S4 Sn1 Zr1 in #26 by HLE17 → hole effective mass (harmonic mean over directions) 1.162 m_0
K2Tl3InI6 in C2/m by r²SCAN+rVV10 → electric field gradient (EFG) V<sub>zz</sub> at potassium nuclei -0.03 ×10²¹ V/m², (V<sub>xx</sub> − V<sub>yy</sub>)/V<sub>zz</sub> at the K site 0.39, absolute value of eQV_zz/h at the potassium nucleus 0.044 MHz, highest ν<sub>NQR</sub>(K) 0.022 MHz, electric field gradient (EFG) V<sub>zz</sub> at indium nuclei 0.039 ×10²¹ V/m², (V<sub>xx</sub> − V<sub>yy</sub>)/V<sub>zz</sub> at the In site 0.28